crystal & space group & functional & unit cell volume [Å³] & number of atoms in the cell & volume per atom [Å³] \\
\hline
TiTaMnCo & F$\bar{4}$3m, cubic & r2SCAN & 218.9 & 16 & 13.68 \\